{"formula": "orthorhombic Pt₅PdGe₂Si", "sg": "Amm2, no. 38", "xc": "DFT-PBE", "unit cell volume [Å³]": 279.6, "number of atoms in the cell": 18}
{"formula": "tetragonal Cu₂Fe₂PAs", "sg": "P4mm, no. 99", "xc": "DFT-PBEsol", "unit cell volume [Å³]": 70.43, "number of formula units Z": 1}
{"formula": "orthorhombic Ga₂GeAs₂", "sg": "Imm2, no. 44", "xc": "r2SCAN+rVV10", "unit cell volume (Z = 4) [Å³]": 451.6}
{"formula": "orthorhombic La-Ir-In compound La₂IrIn", "sg": "Cmcm, no. 63", "xc": "DFT-r2SCAN", "unit cell volume [Å³]": 465.3, "number of atoms in the cell": 16}
{"formula": "V4Ru3Co", "sg": "P4/mmm", "xc": "DFT-r2SCAN", "unit cell volume [Å³]": 104.7, "number of atoms in the cell": 8, "volume per atom [Å³]": 13.09}
{"formula": "orthorhombic Pt-Pd-Ni-Ga compound PtPdNiGa", "sg": "Pmmm, no. 47", "xc": "DFT (LDA)", "unit cell volume (Z = 1) [Å³]": 52.22}
{"formula": "monoclinic gold silicide (AuSi₃₁)", "sg": "Cm, no. 8", "xc": "r2SCANh", "unit cell volume (64 atoms) [Å³]": 1286}
{"formula": "hexagonal WAsBr", "sg": "P6̄m2, no. 187", "xc": "PBE+D3(BJ)", "unit cell volume (Z = 2) [Å³]": 114.9}
{"formula": "cubic hafnium germanide (Hf₃Ge)", "sg": "Pm3̄n, no. 223", "xc": "DFT-PBE", "unit cell volume (Z = 2) [Å³]": 161.5}
{"formula": "monoclinic rubidium chloride (RbCl₅)", "sg": "Cm, no. 8", "xc": "r2SCAN+rVV10", "unit cell volume [Å³]": 361.8, "number of atoms in the cell": 12, "volume per atom [Å³]": 30.15}
{"formula": "tetragonal Mg₂SiGeP₄", "sg": "I4̄, no. 82", "xc": "B1WC", "unit cell volume [Å³]": 336.7, "number of formula units Z": 2, "volume per atom [Å³]": 21.05}
{"formula": "tetragonal ThGeF₈", "sg": "P4/nbm, no. 125", "xc": "r2SCAN+rVV10", "unit cell volume [Å³]": 284.0, "number of atoms in the cell": 20, "volume per atom [Å³]": 14.20}